We ran r²SCAN+rVV10 shifted to the HSE06 gap on C28H22Cl4N2Pt in P-1 and found that its long-wavelength refractive index is 1.81, its electronic part of the relative permittivity (ε_el) is 3.28, its refractive index n (λ = 589 nm) is 1.87, its zero-frequency electronic birefringence Δn(0) is 0.136, its birefringence at 589 nm is 0.161 and its direct absorption onset at α = 1 μm⁻¹ is 2.65 eV. When CrNi9Ge2 in P4/mmm is calculated with r²SCAN + spin-orbit coupling, the spin magnetisation is 0.17 T. When SrLu2Se4 in Pnma is calculated with HSE06 hybrid DFT, the calculated minimum direct band gap is 2.17 eV and the calculated energy gap including spin-orbit interaction is 2.09 eV. We ran r²SCAN shifted to the HSE06 gap + spin-orbit coupling on Rb2BiScTe4 in P2/m and found that its long-wavelength refractive index is 3.07, its electronic part of the relative permittivity (ε_el) is 9.44, its refractive index n (λ = 589 nm) is 3.94, its zero-frequency electronic birefringence Δn(0) is 0.521, its birefringence at 589 nm is 1.522 and its direct absorption onset at α = 1 μm⁻¹ is 1.47 eV.